First-principles data

Formula  Symmetry  Case  Method  Remark  Result
NiN₂Se₂  C2/m  conduction electrons  r²SCAN with spin–orbit coupling  The undoped crystal's own electrons and holes change the coefficient by 10 μV/K or more up to 10²⁰ per cm³ at 300 K, up to 10²¹ at 600 K and up to 10²¹ at 900 K, and the second set's often at heavier doping and lower temperature too. Those values hang on the gap, and on giving electrons and holes the same relaxation time. r2SCAN usually makes a gap too narrow. HSE06 gives these bands a gap of 0.30 eV  Seebeck coefficient at 900 K and a carrier concentration of 1e+18 cm⁻³ -83 μV K⁻¹; Seebeck coefficient at 900 K and a carrier concentration of 1e+19 cm⁻³ -86 μV K⁻¹; Seebeck coefficient at 900 K and a carrier concentration of 1e+20 cm⁻³ -112 μV K⁻¹; Seebeck coefficient at 900 K and a carrier concentration of 1e+21 cm⁻³ -174 μV K⁻¹
yttrium disilicide  P6/mmm  +2.4% uniaxial strain parallel to [11̄00]  DFT (PBEsol)  doubtful  E_strain -4.074 meV atom⁻¹
intermetallic Hf₃Co₂Zn₃  P6̄2m  -  r2SCAN meta-GGA  -  shear modulus G 44.5 GPa; E 120 GPa; Poisson's ratio (μ) 0.34; ρ_calc 10.9 g/cm3; K 127 GPa; A^U 0.56
Y3CoIn3Sn2  P-62m  -  r2SCAN meta-GGA  -  nearest-neighbour Co–In distance 2.79 Å; nearest-neighbour Y–Co distance 2.90 Å; nearest-neighbour In–Sn distance 2.97 Å
magnesium nickel niobium oxide (Mg₃₀NiNbO₃₂)  P4/mmm  -  r²SCAN+U  -  saturation magnetic polarisation J_s 0.019 T
YScSbSe  R3m  -  r²SCAN+rVV10  -  number of 4d electrons per yttrium atom in filled states 2.1; occupied Y 4d band center relative to the Fermi level -2.77 eV; number of 3d electrons per scandium atom in filled states 1.8; occupied Sc 3d band center relative to the Fermi level -2.70 eV; number of 5s electrons per antimony atom in filled states 1.5; occupied Sb 5s band center relative to the Fermi level -9.37 eV
zirconium platinum nitride (Zr₄Pt₂N)  Fd3̄m  -  r2SCAN meta-GGA  -  V_zz at the N nucleus 0.83 ×10²¹ V/m²; asymmetry parameter of the electric field gradient at N 0.00; N quadrupolar coupling magnitude 0.410 MHz; highest ν_NQR(N) 0.308 MHz
intermetallic Co₂Rh₅Pt₂  C2/m  -  r2SCAN meta-GGA  -  worst-axis ρ_0λ 10.6 ×10⁻¹⁶ Ω m²; spin polarization of the current -22 %